DFT results

| compound | symmetry | case | theory | result |
|---|---|---|---|---|
| Nd4Cu2O7 (neodymium copper oxide) | C2/m | - | r2SCAN+U | share of the heat-carrying phonons' scattering that is by four-phonon collisions at 300 K by the Boltzmann equation in r2SCAN+U 20.0 % |
| NiTeO4 | P21/c | temperature: 300, grain: 20 | r2SCAN+U | share of the heat-carrying phonons' scattering that is by four-phonon collisions at 300 K by the Boltzmann equation in r2SCAN+U 4.0 %; free path beyond which half of the heat is carried at 300 K by the Boltzmann equation in r2SCAN+U 56.9 nm |
| CuPdO2 (copper palladium oxide) | I4122 | temperature: 300 | r2SCAN+U | share of the heat-carrying phonons' scattering that is by four-phonon collisions at 300 K by the Boltzmann equation in r2SCAN+U 10.0 %; free path beyond which half of the heat is carried at 300 K by the Boltzmann equation in r2SCAN+U 192.2 nm; rise in the lattice thermal conductivity in r2SCAN+U at 300 K with one isotope of each element 6.4 % |
| FeCrO3 (iron chromium oxide) | R3c | temperature: 300 | r2SCAN+U | share of the heat-carrying phonons' scattering that is by four-phonon collisions at 300 K by the Boltzmann equation in r2SCAN+U 3.3 %; free path beyond which half of the heat is carried at 300 K by the Boltzmann equation in r2SCAN+U 98.6 nm |